Formula, Space group, Case, Functional, Frequency below which heat is carried (50%) [cm-1], Frequency below which heat is carried (90%) [cm-1]
NiFeO(PO4), "Pnma, #62", T = 600 K, r²SCAN+U, 67, 232